Formula, Space group, Theory, Remark, Magnetic moment [μB/formula unit]
BeSi(PO4)2, No. 5, r²SCAN, -, 0.00
Bi5Ti2Ta15Nb2O54, No. 1, r2SCANh, -, 0.00
ReAlB, No. 63, r2SCAN+rVV10, -, 0.00
Cu3Au-type PtNi3, -, GGA-PBEsol, -, 2.35
FePtO3, No. 65, TPSS, another spin order may be lower, 3.00
Zr3TiPb2C2, No. 156, r²SCAN, -, 0.00
L10 PtFe, No. 123, GGA-PBE, -, 3.28
Ti4GaC3 MAX phase, -, r²SCAN, -, 0.00
FePd6Au, No. 123, r²SCAN, -, 5.13
Co4Si, No. 87, r²SCAN, -, 6.42
Cu2CrF9, No. 15, r2SCAN+U, -, 0.00
tetrahedrite Cu12Sb4S13, -, revPBE, -, 1.64
Sr2GaPbN, No. 11, r²SCAN, -, 0.00
Co3Ni5, Cmmm, DFT-LDA, -, 8.01
Co3Pd, No. 187, r²SCAN, -, 5.83
SbB3O6, C2, r2SCAN+rVV10, -, 0.00
monoclinic MnSb2S4, -, r²SCAN, other calculations of this phase find no net moment, 5.00
FeCo, No. 166, LDA (VWN), -, 3.12
TiCoGe, P-62m, GGA-PBE, -, 0.25
NdPd2As2, I4/mmm, r2SCAN+rVV10, 4f moments left out, 0.00
Zr5Ti, P-62m, r²SCAN, -, 0.00
cesium nickel chloride (CsNiCl3), No. 221, r2SCAN+U+rVV10, -, 0.00
Fe5Al6, No. 71, GGA-PBEsol, other calculations of this phase find no net moment, 4.27
CrCo3O8, No. 166, DFT-LDA, another spin order may be lower, 2.36